formula & space group & theory & result \\
\hline
HfTiMoPd intermetallic & P4mm & PET-OMAD-S (machine-learned potential) & volume of the conventional unit cell 66.04 Å³; number of formula units Z 1 \\
Sc$_{5}$RhIr$_{4}$ intermetallic & P4/mmm & r2SCAN & volume of the conventional unit cell 165.6 Å³; number of formula units Z 1; volume per atom 16.56 Å³ \\